With r2SCAN+rVV10 with HSE06 band edges, we obtain for Sn incorporated on the As sublattice in monoclinic As2Se3 (4e Wyckoff site, (x, y, z) = (0.37, 0.2, 0.76)) a no. of unpaired e⁻ (charge +1) of 0.00, a no. of unpaired e⁻ (charge 0) of 1 and a no. of unpaired e⁻ (charge -1) of 0.00.
Calculations on Zr on Y's site in NaYRuH6 (F-43m) with r2SCAN with HSE06 band edges yield a no. of unpaired e⁻ (charge +1) of 0.00 and a no. of unpaired e⁻ (charge 0) of 1.
Calculations on a Si vacancy defect in wurtz-stannite Cu2HgS4Si with r2SCAN with HSE06 band edges yield a no. of unpaired e⁻ (charge +2) of 0.00, a no. of unpaired e⁻ (charge 0) of 0.00 and a no. of unpaired e⁻ (charge -2) of 2.
With r2SCAN with HSE06 band edges, we obtain for Mn incorporated on the Ba sublattice in Ba3N8O6P6 (P-3) (Wyckoff 2d, x = 1/3, y = 2/3, z = 0.11) (remark: further charges may be stable) a no. of unpaired e⁻ (charge 0) of 5, a no. of unpaired e⁻ (charge -1) of 4 and a no. of unpaired e⁻ (charge -3) of 0.00.